{"formula": "Sr2TaO3N", "sg": "Cmcm, orthorhombic", "xc": "r²SCAN", "nearest neighbours (Ta–N) [Å]": 1.96, "nearest neighbours (Ta–O) [Å]": 2.02, "nearest neighbours (Sr–O) [Å]": 2.45}
{"formula": "LaPdSbO6", "sg": "P312, trigonal", "xc": "r²SCAN", "nearest neighbours (Sb–O) [Å]": 1.99, "nearest neighbours (Pd–O) [Å]": 2.00, "nearest neighbours (La–O) [Å]": 2.44}
{"formula": "LaNi5Sn2", "sg": "Immm", "xc": "r²SCAN", "nearest neighbours (Ni–Ni) [Å]": 2.36, "nearest neighbours (Ni–Sn) [Å]": 2.51, "nearest neighbours (La–Ni) [Å]": 3.07}
{"formula": "CaC2O4", "sg": "C2/m, monoclinic", "xc": "r²SCAN", "nearest neighbours (C–O) [Å]": 1.24, "nearest neighbours (Ca–O) [Å]": 2.33}
{"formula": "Hf3Ir5", "sg": "Cmmm, orthorhombic", "xc": "r²SCAN", "nearest neighbours (Hf–Ir) [Å]": 2.68}
{"formula": "Na3La5Cl18", "sg": "P-6, hexagonal", "xc": "r2SCAN+rVV10", "nearest neighbours (Na–Cl) [Å]": 2.71, "nearest neighbours (La–Cl) [Å]": 2.90}
{"formula": "Y3ReB7", "sg": "Cmcm", "xc": "r²SCAN", "nearest neighbours (B–B) [Å]": 1.75, "nearest neighbours (Re–B) [Å]": 2.33, "nearest neighbours (Y–B) [Å]": 2.65}
{"formula": "Y4MgAl12", "sg": "Im-3m", "xc": "r²SCAN", "nearest neighbours (Al–Al) [Å]": 2.71, "nearest neighbours (Mg–Al) [Å]": 2.80, "nearest neighbours (Y–Al) [Å]": 3.11}
{"formula": "Zn2P2Se6", "sg": "C2/m, monoclinic", "xc": "r2SCAN+rVV10", "nearest neighbours (P–Se) [Å]": 2.19, "nearest neighbours (Zn–Se) [Å]": 2.66}
{"formula": "Ca2Cu3O4Br2", "sg": "I4/mmm, tetragonal", "xc": "r2SCAN+U", "nearest neighbours (Cu–O) [Å]": 1.92, "nearest neighbours (Ca–O) [Å]": 2.45, "nearest neighbours (Ca–Br) [Å]": 3.13}
{"formula": "NaTlNpF6", "sg": "P-31c", "xc": "r²SCAN", "nearest neighbours (Np–F) [Å]": 2.17, "nearest neighbours (Na–F) [Å]": 2.31, "nearest neighbours (Tl–F) [Å]": 2.80}
{"formula": "NaBa2ReO6", "sg": "Fm-3m, cubic", "xc": "r²SCAN", "nearest neighbours (Re–O) [Å]": 1.88, "nearest neighbours (Na–O) [Å]": 2.27, "nearest neighbours (Ba–O) [Å]": 2.94}